DFT results

r2SCAN+rVV10 gives a (0001) slab of boron nitride (No. 190) a surface ionization energy of 6.08 eV.
r2SCAN meta-GGA gives FePd₂Au (No. 123) a shear modulus of 46 GPa and a Young's modulus of 128 GPa.